DFT results

With r²SCAN+rVV10, we obtain for PbSr3Te4 (R-3m, No. 166) a total spin moment of 0.00 μB/formula unit.
Calculations on Sn3Mn3SiO8 (Cmc2_1, No. 36) with PBE+U (remark: another spin order may be lower) yield a total spin moment of 5.00 μB/formula unit.